{"compound": "TbHfON", "space_group": "R3m", "method": "r2SCAN", "remark": "4f moments left out", "magnetic moment [μB per formula unit]": 0.00}
{"compound": "CuScSnS3", "space_group": "Cmc2_1", "method": "HSE06+D3", "magnetic moment [μB per formula unit]": 0.00}
{"compound": "MoFeB2", "space_group": "I4_1md", "method": "WC", "remark": "another spin order may be lower", "magnetic moment [μB per formula unit]": 1.72}
{"compound": "delafossite PrCuO2", "method": "r2SCANh", "remark": "4f moments left out", "magnetic moment [μB per formula unit]": 0.00}
{"compound": "VHBr", "space_group": "Pmmn", "method": "r2SCAN+rVV10", "magnetic moment [μB per formula unit]": 0.00}
{"compound": "spinel mercury chromium selenide", "method": "HSE06", "magnetic moment [μB per formula unit]": 6.00}
{"compound": "Ni3Si (trinickel silicide)", "space_group": "I4/mmm", "method": "r2SCAN", "magnetic moment [μB per formula unit]": 0.00}
{"compound": "KV2Mo2O8(AsO4)", "space_group": "P1", "method": "r2SCAN+rVV10", "magnetic moment [μB per formula unit]": 0.00}
{"compound": "SrFe5OsO11", "space_group": "P-3m1", "method": "r2SCAN+U", "magnetic moment [μB per formula unit]": 7.00}
{"compound": "MnIr4Ge6", "space_group": "I-42m", "method": "r2SCAN", "remark": "not the ground state", "magnetic moment [μB per formula unit]": 4.76}
{"compound": "Cs2HgTe", "space_group": "Fm-3m", "method": "r2SCAN+rVV10", "magnetic moment [μB per formula unit]": 0.00}
{"compound": "cubic double perovskite strontium chromium rhenium oxide", "method": "LDA+U", "remark": "doubtful", "magnetic moment [μB per formula unit]": 1.0}
{"compound": "Cs5PtAu3", "space_group": "P6_3/mmc", "method": "r2SCAN", "magnetic moment [μB per formula unit]": 0.00}
{"compound": "RhSn8Ge15O48", "space_group": "P1", "method": "r2SCAN", "remark": "the magnetic order is undecided", "magnetic moment [μB per formula unit]": 1.00}
{"compound": "Ni5FeTe4", "space_group": "Pc", "method": "r2SCAN", "magnetic moment [μB per formula unit]": 0.00}
{"compound": "IrFe8", "space_group": "I4/mmm", "method": "r2SCAN", "remark": "doubtful: it relaxed to a cell whose proportions differ from the given one's by over 8%", "magnetic moment [μB per formula unit]": 23.40}